Simulation summary

monoclinic Cd2ZnS3 (space group Cm, no. 8) by PBEsol+D3(BJ) → theoretical widest gap near the Fermi level 1.159 eV, theoretical gap between filled and empty levels 1.159 eV
tetragonal Cu4Au4Ge (space group I4/mmm, no. 139) by DFT-r2SCAN → mean Bader charge (Cu) 0.23 e, mean Bader charge (Au) -0.34 e, mean Bader charge (Ge) 0.45 e
rhombohedral Ti2NbFe9 (space group R-3m, no. 166) by DFT-r2SCAN → states at the Fermi level per eV per atom of its element (Ti 3d) 0.44, states at the Fermi level per eV per atom of its element (Nb 4d) 1.15, states at the Fermi level per eV per atom of its element (Fe 3d) 0.39
trigonal Rb3AgMg2Cl8 (space group P-3m1, no. 164) by r2SCAN+rVV10 → mean electron effective mass 0.46 m_e
Mg6Co2In (space group Immm) by DFT-r2SCAN → plasma frequency 3.68 eV, rms Fermi velocity 4.88 ×10⁵ m/s, resistivity times mean free path 22.4 ×10⁻¹⁶ Ω m², lowest plasma frequency 3.54 eV, highest plasma frequency 3.93 eV, resistivity times mean free path along best axis 20.8 ×10⁻¹⁶ Ω m²
trigonal Al6NbW2O9 (space group P-3, no. 147), spin-paired calculation by DFT-r2SCAN → shear modulus 120 GPa, Young's modulus 308 GPa
orthorhombic Sr2Ru4Si2AsP (space group Amm2, no. 38), uniaxial [010] strain of -1% by DFT-PBEsol → lowest optical phonon at the zone centre (negative if imaginary) 119.4 cm⁻¹
orthorhombic Ru3IrGa4 (space group Pmmm, no. 47) by DFT-r2SCAN → permittivity at 633 nm (ε1) 2.9, permittivity at 633 nm (ε2) 6.6
HfZrCo2Zn (space group Imm2) by DFT-r2SCAN → elastic constant (C11) 207 GPa, elastic constant (C12) 112 GPa, elastic constant (C13) 123 GPa, elastic constant (C22) 254 GPa, elastic constant (C23) 82.6 GPa, elastic constant (C33) 236 GPa
monoclinic Sc3InAl4N8 (space group Cm, no. 8), point defect Sn_Al (site 4 of 4), 1 in every 8 substituted by DFT-HSE06 (remark: doubtful: it includes the strain energy of another functional's geometry) → substitution energy 4.6 eV
orthorhombic Mn3GeN (space group Cmcm, no. 63) by DFT-r2SCAN → mean Bader basin volume (Mn) 11.3 Å³, mean Bader basin volume (Ge) 19.6 Å³, mean Bader basin volume (N) 10.8 Å³
rhombohedral Mn5Al8 by DFT-r2SCAN → nearest neighbours (Mn–Mn) 2.52 Å, nearest neighbours (Mn–Al) 2.54 Å
rhombohedral Cu3Pt3S8 (space group R-3m, no. 166) by DFT-r2SCAN → bulk modulus 59 GPa
orthorhombic Zr2ZnO (space group Cmcm, no. 63) by SevenNet-l3i5 (machine-learned potential) → volume 16 Å³/atom
monoclinic Pd4AuB(31-2) surface (space group C2/m, no. 12) by DFT-r2SCAN → work function 5.0 eV
tetragonal YFe4Al8(110) surface (space group I4/mmm, no. 139), terminated by 2 Fe over 2 Al and, on the other side, terminated by 2 Al over 2 Al and YFe2 by DFT-r2SCAN → mean surface energy 1.98 J/m², mean tensile surface stress averaged over directions 0.8 N/m
trigonal VNb3C2P2 (space group P3m1, no. 156) by r2SCAN+SOC (remark: doubtful: it includes the strain energy of another functional's geometry) → formation energy -0.9 eV/atom
orthorhombic HfTiSi2O8 (space group C222, no. 21) by DFT-r2SCAN → lowest optical phonon at the zone centre (negative if imaginary) 123.9 cm⁻¹
orthorhombic MnLi5 (space group Cmmm, no. 65) by DFT-r2SCAN (remark: not the ground state) → density 1.300 g/cm³, mean distance to the nearest neighbour 2.946 Å, lattice constant a 4.061 Å, lattice constant b 13.18 Å, lattice constant c 4.279 Å, mean distance from the Li site to its 12 nearest neighbours 3.008 Å
hexagonal Nb4GeC2As (space group P-6m2, no. 187) by DFT-r2SCAN → elastic constant (C11) 322 GPa, elastic constant (C12) 143 GPa, elastic constant (C13) 159 GPa, elastic constant (C33) 329 GPa, elastic constant (C44) 178 GPa
triclinic Bi2CN17 (space group P1, no. 1), near configuration by r2SCAN+D4 (remark: doubtful: it includes the strain energy of another functional's geometry) → interaction energy of the pair (negative for attraction) -1.575 eV
Tl2SiSe3 (space group P-1), -2.4% biaxial strain in the (001) plane by DFT-r2SCAN → energy relative to the unstrained cell 3.460 meV/atom, mean in-plane stress, positive in tension -0.804 GPa
cubic RbBaSb (space group F-43m, no. 216) by PET-OMAD-S (machine-learned potential) → bulk modulus 20 GPa
two-layer In2Te5 slab by r2SCAN+rVV10 → normal stiffness 43.1 GPa/nm, shear stiffness 9.18 GPa/nm, gap between the layers' outermost nuclei 2.78 Å